{"compound": "CaBiF5", "space_group": "C2/c", "method": "r²SCAN", "conduction-band effective mass [m0]": 1.70}